Compound  Symmetry  Method  Result
Ti₄NiPd  P4/mmm  DFT (r2SCAN)  elastic modulus c11 247 GPa; elastic modulus c12 90.4 GPa; elastic modulus c13 129 GPa; elastic modulus c33 178 GPa; elastic modulus c44 82.2 GPa; elastic modulus c66 62.4 GPa
C₅H₆N₂O₂S  P-1  r2SCAN+rVV10  elastic modulus c44 3.6 GPa; elastic modulus c55 8.6 GPa; elastic modulus c66 8.2 GPa; elastic modulus c14 -0.5 GPa; elastic modulus c15 -0.6 GPa; elastic modulus c16 1.4 GPa
Ti₄Zn₅Ga  C2/m  DFT (r2SCAN)  elastic modulus c46 10.1 GPa
CuCo(SO₄)₂  P2₁/c  r2SCAN+U  elastic modulus c44 45.3 GPa; elastic modulus c55 39.9 GPa; elastic modulus c66 48.4 GPa; elastic modulus c15 -22.3 GPa; elastic modulus c25 -5.7 GPa; elastic modulus c35 -24.8 GPa
Ni₃Sn₄  C2/m  DFT (r2SCAN)  elastic modulus c11 201 GPa; elastic modulus c12 71.5 GPa; elastic modulus c13 70.6 GPa; elastic modulus c22 175 GPa; elastic modulus c23 87.8 GPa; elastic modulus c33 186 GPa
CuMgSnS₄  Imma  DFT (r2SCAN)  elastic modulus c44 31.9 GPa; elastic modulus c55 30.5 GPa; elastic modulus c66 22.1 GPa
Dy₆FeTe₂  P-62m  r2SCAN+rVV10  elastic modulus c11 106 GPa; elastic modulus c12 50.8 GPa; elastic modulus c13 38.8 GPa; elastic modulus c33 91.1 GPa; elastic modulus c44 51.0 GPa
Mn₃VO₈  Cmc2₁  r2SCAN+U  elastic modulus c11 307 GPa; elastic modulus c12 91.5 GPa; elastic modulus c13 92.3 GPa; elastic modulus c22 297 GPa; elastic modulus c23 92.7 GPa; elastic modulus c33 225 GPa
SrAlSbO₅  C2/c  DFT (r2SCAN)  elastic modulus c44 16.4 GPa; elastic modulus c55 95.7 GPa; elastic modulus c66 58.8 GPa; elastic modulus c15 62.9 GPa; elastic modulus c25 10.5 GPa; elastic modulus c35 -14.7 GPa
NaSc(SO4)2  C2/m  DFT (r2SCAN)  elastic modulus c46 11.7 GPa
Ba₂BiNbO₆  C2/m  DFT (r2SCAN)  elastic modulus c46 -2.1 GPa
NaBi(SeO₄)₂  C2/m  DFT (r2SCAN)  elastic modulus c46 1.3 GPa
C₂HAg₂ClN₂S₂  P2₁/c  r2SCAN+rVV10  elastic modulus c44 8.1 GPa; elastic modulus c55 2.5 GPa; elastic modulus c66 5.1 GPa; elastic modulus c15 -0.7 GPa; elastic modulus c25 -2.9 GPa; elastic modulus c35 -1.3 GPa
CuTaO₃F  P-1  DFT (r2SCAN)  elastic modulus c44 38.0 GPa; elastic modulus c55 39.5 GPa; elastic modulus c66 60.0 GPa; elastic modulus c14 3.4 GPa; elastic modulus c15 9.7 GPa; elastic modulus c16 -32.0 GPa
Cd2ZrF8·6H2O  C2/c  r2SCAN+rVV10  elastic modulus c11 85.2 GPa; elastic modulus c12 37.7 GPa; elastic modulus c13 40.0 GPa; elastic modulus c22 70.5 GPa; elastic modulus c23 35.8 GPa; elastic modulus c33 74.1 GPa
MgNb₃O₈  Cm  DFT (r2SCAN)  elastic modulus c46 0.6 GPa